Calculated properties

- cubic PdSbAs [P2_13, #198]: r2SCAN+rVV10 net moment 0.00 μB per formula unit
- tetragonal Rb2Ti2O5 [P4/nmm, #129]: r²SCAN net moment 0.00 μB per formula unit
- FeSi-type CrGe: r²SCAN (remark: other calculations of this phase find no net moment) net moment 1.95 μB per formula unit
- orthorhombic ScTi4N5 [Immm, #71]: r²SCAN net moment 0.00 μB per formula unit
- Ti6PbBi [F4132]: r²SCAN net moment 5.93 μB per formula unit
- rhombohedral Mn3TeO6 [R-3, #148]: r2SCAN+U net moment 0.00 μB per formula unit
- orthorhombic Ba2SiO3(TeO3) [P2_12_12_1, #19]: HSE net moment 0.00 μB per formula unit
- cubic BaSrLaRuO6 [F-43m, #216]: PBEsol+SOC (remark: not the ground state) net moment 2.94 μB per formula unit
- monoclinic Na2Cu2PoO6 [C2/m, #12]: r2SCAN+U net moment 0.00 μB per formula unit
- MnSnAl [P42/mmc]: WC (remark: another spin order may be lower) net moment 1.55 μB per formula unit
- hexagonal CoNi [P6_3/mmc, #194]: rSCAN net moment 2.46 μB per formula unit
- monoclinic La3B2N5 [P2_1/c, #14]: r²SCAN net moment 0.00 μB per formula unit
- orthorhombic Y3Rh [Pnma, #62]: r²SCAN net moment 0.54 μB per formula unit
- rhombohedral Na4CrNi3O8 [R-3m, #166]: PBE+U (remark: another spin order may be lower) net moment 6.00 μB per formula unit
- Li6Mg6GaAlP8 [P-42m]: r2SCANh net moment 0.00 μB per formula unit
- hexagonal Eu3Pd7BC [P6_3/mmc, #194]: PBE+U (remark: another spin order may be lower) net moment 21.23 μB per formula unit
- monoclinic Cu2HgGeSe2S2 [C2, #5]: HSE net moment 0.00 μB per formula unit
- orthorhombic Cs2HgSe2 [Pbam, #55]: r2SCAN+rVV10 net moment 0.00 μB per formula unit
- K4MgNi3F12 [Im-3m]: PBE+U (remark: another spin order may be lower) net moment 2.0 μB per formula unit
- tetragonal NaMnSb [P4/nmm, #129]: GGA-PBE (remark: not the ground state) net moment 3.96 μB per formula unit
- WVO4 [P-6m2]: PBE+D3(BJ) (remark: another spin order may be lower) net moment 0.62 μB per formula unit
- orthorhombic KNa2PO4 [Pna2_1, #33]: r²SCAN net moment 0.00 μB per formula unit
- monoclinic MgNiP2 [P2_1/c, #14]: r²SCAN net moment 0.00 μB per formula unit
- Eu2IrPt3 [R-3m]: mBEEF (remark: another spin order may be lower) net moment 13.86 μB per formula unit
- hexagonal LiMg2N [P6_3/mmc, #194]: GGA-PBE net moment 0.00 μB per formula unit
- trigonal Cr2Ga2Se5 [P-3m1, #164]: rVV10 (remark: another spin order may be lower) net moment 7.62 μB per formula unit
- FeCl3 [R-3c]: r2SCAN+U net moment 0.00 μB per formula unit
- α-Y2Si2O7: r²SCAN net moment 0.00 μB per formula unit
- tetragonal LaNdCuO4 [I4mm, #107]: r²SCAN (remark: another spin order may be lower) net moment 2.80 μB per formula unit
- Lu4NiP [P4/mcc]: GGA-PBE net moment 0.00 μB per formula unit
- trigonal RbAgNpCl6 [P-31c, #163]: r2SCAN+rVV10 net moment 3.00 μB per formula unit
- monoclinic AcCrAsO6 [C2, #5]: r2SCAN+U net moment 0.00 μB per formula unit